## claudetite II (As2O3), interstitial nickel
r2SCAN+rVV10, against HSE06's band edges results
donor ionization energy: 2.45 eV
defect acceptor level above the valence band edge: 3.76 eV
depth of the deepest CTL from the closest band edge: 2.45 eV

## Ga2MgGeN4 (I-42m, tetragonal), interstitial oxygen
r2SCAN, against HSE06's band edges results
donor ionization energy: 2.15 eV
defect acceptor level above the valence band edge: 2.69 eV
depth of the deepest CTL from the closest band edge: 1.28 eV

## SrSbSe2F (P4/nmm, tetragonal), interstitial sodium
a hydrogen-like model (on r2SCAN+rVV10's band mass) results
remark: a hydrogen-like estimate
donor ionization energy: 0.00 eV
depth of the deepest CTL from the closest band edge: 0.00 eV